compound, symmetry, functional, color coordinate L*, a* coordinate in CIELAB color space, b*, "CIE 1976 a,b chroma"
Ni2ZnGa4, R-3m, r²SCAN, 80, 4, 1, 4